Y$_{3}$CuGa$_{3}$Si$_{2}$ (P$\bar{6}$2m, No. 189) by DFT-r2SCAN -> interband contribution to ε$_{2}$ at 0.5 eV 33, interband contribution to ε$_{2}$ at 0.75 eV 23, interband contribution to ε$_{2}$ at 1 eV 38, interband contribution to ε$_{2}$ at 1.25 eV 37, interband contribution to ε$_{2}$ at 1.5 eV 31, interband contribution to ε$_{2}$ at 2 eV 22
BaIr$_{2}$Sn$_{2}$ (I4/mmm, No. 139) by DFT-r2SCAN -> interband contribution to ε$_{2}$ at 3 eV 11, interband contribution to ε$_{2}$ at 5 eV 7.0
Mo6Ni6C (Fd-3m) by DFT-r2SCAN -> interband contribution to ε$_{2}$ at 0.5 eV 173, interband contribution to ε$_{2}$ at 0.75 eV 106, interband contribution to ε$_{2}$ at 1 eV 65, interband contribution to ε$_{2}$ at 1.25 eV 53, interband contribution to ε$_{2}$ at 1.5 eV 46, interband contribution to ε$_{2}$ at 2 eV 31
CaAu$_{2}$Ga (R$\bar{3}$m, No. 166) by DFT-r2SCAN -> interband contribution to ε$_{2}$ at 3 eV 4.2, interband contribution to ε$_{2}$ at 5 eV 5.7
LaNiB$_{4}$ (I4/mmm, No. 139) by DFT-r2SCAN -> interband contribution to ε$_{2}$ at 0.5 eV 50, interband contribution to ε$_{2}$ at 0.75 eV 25, interband contribution to ε$_{2}$ at 1 eV 25, interband contribution to ε$_{2}$ at 1.25 eV 26, interband contribution to ε$_{2}$ at 1.5 eV 23, interband contribution to ε$_{2}$ at 2 eV 14
Ti$_{5}$ZnSb$_{3}$ (P6$_{3}$/mcm, No. 193) by DFT-r2SCAN -> interband contribution to ε$_{2}$ at 0.5 eV 67, interband contribution to ε$_{2}$ at 0.75 eV 49, interband contribution to ε$_{2}$ at 1 eV 41, interband contribution to ε$_{2}$ at 1.25 eV 26, interband contribution to ε$_{2}$ at 1.5 eV 24, interband contribution to ε$_{2}$ at 2 eV 15
SrMnC (P4/nmm) by r2SCAN+rVV10 -> interband contribution to ε$_{2}$ at 0.5 eV 45, interband contribution to ε$_{2}$ at 0.75 eV 22, interband contribution to ε$_{2}$ at 1 eV 21, interband contribution to ε$_{2}$ at 1.25 eV 18, interband contribution to ε$_{2}$ at 1.5 eV 16, interband contribution to ε$_{2}$ at 2 eV 9.8
Pd4In3Sn (Im-3m) by DFT-r2SCAN -> interband contribution to ε$_{2}$ at 0.5 eV 52, interband contribution to ε$_{2}$ at 0.75 eV 22, interband contribution to ε$_{2}$ at 1 eV 19, interband contribution to ε$_{2}$ at 1.25 eV 22, interband contribution to ε$_{2}$ at 1.5 eV 15, interband contribution to ε$_{2}$ at 2 eV 13
CoGaSn (F$\bar{4}$3m, No. 216) by DFT-r2SCAN -> interband contribution to ε$_{2}$ at 3 eV 18, interband contribution to ε$_{2}$ at 5 eV 12
Cu$_{2}$Ag$_{3}$Zn$_{4}$ (C2/m, No. 12) by DFT-r2SCAN -> interband contribution to ε$_{2}$ at 3 eV 11, interband contribution to ε$_{2}$ at 5 eV 3.9
MoCrMnGa (F$\bar{4}$3m, No. 216) by DFT-r2SCAN -> interband contribution to ε$_{2}$ at 0.5 eV 23, interband contribution to ε$_{2}$ at 0.75 eV 18, interband contribution to ε$_{2}$ at 1 eV 24, interband contribution to ε$_{2}$ at 1.25 eV 27, interband contribution to ε$_{2}$ at 1.5 eV 29, interband contribution to ε$_{2}$ at 2 eV 25
CaCuZn$_{2}$ (R3m, No. 160) by DFT-r2SCAN -> interband contribution to ε$_{2}$ at 0.5 eV 47, interband contribution to ε$_{2}$ at 0.75 eV 24, interband contribution to ε$_{2}$ at 1 eV 13, interband contribution to ε$_{2}$ at 1.25 eV 12, interband contribution to ε$_{2}$ at 1.5 eV 8.9, interband contribution to ε$_{2}$ at 2 eV 6.2
Rh3Ir4Pt2 (C2/m) by DFT-r2SCAN -> interband contribution to ε$_{2}$ at 3 eV 16, interband contribution to ε$_{2}$ at 5 eV 4.4
Mg$_{8}$RhIn$_{2}$ (Immm, No. 71) by DFT-r2SCAN -> interband contribution to ε$_{2}$ at 0.5 eV 77, interband contribution to ε$_{2}$ at 0.75 eV 36, interband contribution to ε$_{2}$ at 1 eV 22, interband contribution to ε$_{2}$ at 1.25 eV 21, interband contribution to ε$_{2}$ at 1.5 eV 33, interband contribution to ε$_{2}$ at 2 eV 31
ZrTi$_{3}$N (Pm$\bar{3}$m, No. 221) by DFT-r2SCAN -> interband contribution to ε$_{2}$ at 3 eV 17, interband contribution to ε$_{2}$ at 5 eV 6.6
Sc$_{2}$GaN (R$\bar{3}$m, No. 166) by DFT-r2SCAN -> interband contribution to ε$_{2}$ at 3 eV 9.6, interband contribution to ε$_{2}$ at 5 eV 8.0
PtSbAs (P2$_{1}$/c, No. 14) by DFT-r2SCAN -> interband contribution to ε$_{2}$ at 3 eV 25, interband contribution to ε$_{2}$ at 5 eV 9.4
BaPtZn$_{2}$Sn (I4mm, No. 107) by DFT-r2SCAN -> interband contribution to ε$_{2}$ at 0.5 eV 17, interband contribution to ε$_{2}$ at 0.75 eV 31, interband contribution to ε$_{2}$ at 1 eV 31, interband contribution to ε$_{2}$ at 1.25 eV 36, interband contribution to ε$_{2}$ at 1.5 eV 27, interband contribution to ε$_{2}$ at 2 eV 23
Ta$_{4}$In (C2/m, No. 12) by DFT-r2SCAN -> interband contribution to ε$_{2}$ at 0.5 eV 80, interband contribution to ε$_{2}$ at 0.75 eV 67, interband contribution to ε$_{2}$ at 1 eV 47, interband contribution to ε$_{2}$ at 1.25 eV 38, interband contribution to ε$_{2}$ at 1.5 eV 30, interband contribution to ε$_{2}$ at 2 eV 24
Ca$_{6}$Zn$_{5}$Ge (Cmmm, No. 65) by DFT-r2SCAN -> interband contribution to ε$_{2}$ at 3 eV 6.1, interband contribution to ε$_{2}$ at 5 eV 4.3
Y3GaSi3 (Imm2) by DFT-r2SCAN -> interband contribution to ε$_{2}$ at 0.5 eV 37, interband contribution to ε$_{2}$ at 0.75 eV 33, interband contribution to ε$_{2}$ at 1 eV 24, interband contribution to ε$_{2}$ at 1.25 eV 18, interband contribution to ε$_{2}$ at 1.5 eV 15, interband contribution to ε$_{2}$ at 2 eV 21
Ba2RhGa7 (P-4m2) by DFT-r2SCAN -> interband contribution to ε$_{2}$ at 3 eV 13, interband contribution to ε$_{2}$ at 5 eV 7.0
Ba6NiPt2 (C2/m) by r2SCAN+rVV10 -> interband contribution to ε$_{2}$ at 3 eV 3.9, interband contribution to ε$_{2}$ at 5 eV 3.8
SrCa$_{2}$Al$_{9}$ (R$\bar{3}$m, No. 166) by DFT-r2SCAN -> interband contribution to ε$_{2}$ at 0.5 eV 119, interband contribution to ε$_{2}$ at 0.75 eV 91, interband contribution to ε$_{2}$ at 1 eV 49, interband contribution to ε$_{2}$ at 1.25 eV 42, interband contribution to ε$_{2}$ at 1.5 eV 31, interband contribution to ε$_{2}$ at 2 eV 24